Simulation summary

NiGeSe (Pca21)
functional: DFT-r2SCAN
volume of the unit cell: 195.0 Å³
number of formula units Z: 4
volume per atom: 16.25 Å³

Ca3 Mg5 O24 Si8 (P1, triclinic)
functional: DFT-HSE06
unit cell volume: 440.0 Å³
number of atoms in the cell: 40
volume per atom: 11.00 Å³